DFT results

Crystal	Symmetry	System	Functional	Remark	Result
YCoGe$_{3}$	I4mm	-	DFT-r2SCAN	-	formation energy from the elements -0.47 eV/atom
BeP$_{2}$O$_{6}$ (beryllium metaphosphate)	P4$_{3}$2$_{1}$2	-	r²SCAN+rVV10	without LO-TO splitting	ω$_{max}$(Γ) 1404 1/cm
BaPbTi$_{2}$O$_{6}$	Amm2	-	DFT-r2SCAN	-	formation energy from the elements -2.97 eV/atom
Sb$_{2}$Se$_{3}$ (antimony triselenide)	-	ultrathin sheet	DFT-r2SCAN	-	electron affinity 4.31 eV